DFT results

compound	space group	system	method	remark	calculated Eg [eV]
Zn7CuO8	P4/mmm, no. 123	-2% biaxial strain parallel to (110)	HSE	doubtful	1.10
LiAc3B2O8	P-3m1, no. 164	-	HSE	-	5.86